DFT results

According to r2SCAN, HfZrGe2Sb2 in P4mm has a shear modulus of 79.8 GPa, a tensile modulus of 192 GPa, a Poisson's ratio of 0.20, a density of 8.70 g/cm^3, a B of 107 GPa and an elastic anisotropy (universal index) of 0.14.